Calculated properties

[MACE-MPA-0+D3(BJ) (machine-learned potential)] MgLiKSe2 (space group I-4m2, tetragonal) (remark: without LO-TO splitting): highest-frequency Γ mode without LO–TO splitting = 371 cm-1
[r2SCAN+U+rVV10] In2Mn2TlCl7 (space group C2/m, monoclinic): electric field gradient (EFG) V_zz at indium nuclei = 2.80 ×10²¹ V/m², EFG asymmetry parameter η at the In site = 0.66, In quadrupolar coupling magnitude = 52.2 MHz, highest NQR transition frequency for In = 8.40 MHz
[r²SCAN] EuSeO3 (space group Pnma): per-atom electron population of the occupied Eu(5d) states = 0.8, VBM-referenced center of mass of the occupied Eu 5d partial DOS = -6.59 eV, per-atom electron population of the occupied Eu(4f) states = 6.9, VBM-referenced center of mass of the occupied Eu 4f partial DOS = -0.18 eV, per-atom electron population of the occupied Se(4p) states = 2.1, VBM-referenced center of mass of the occupied Se 4p partial DOS = -8.49 eV
[r2SCAN + SOC] Ca4AsNSe (space group I4mm, tetragonal), negative charge carriers (e⁻): peak relaxation-time-normalized power factor at 300 K = 3.1 ×10¹⁰ W/(m K² s), peak relaxation-time-normalized power factor at 600 K = 8.4 ×10¹⁰ W/(m K² s), peak relaxation-time-normalized power factor at 900 K = 15 ×10¹⁰ W/(m K² s)